DFT results

Compound  Space group  Theory  O2 uptake by weight in the first reaction step [%]
TlBiSnS4  No. 51  r2SCAN  4.8
KLa2CuTe6  C2/c  r2SCAN+rVV10  0.7
Cs2Au2Se3  No. 15  r2SCAN+rVV10  1.8
CsCuSe  No. 63  r2SCAN  5.8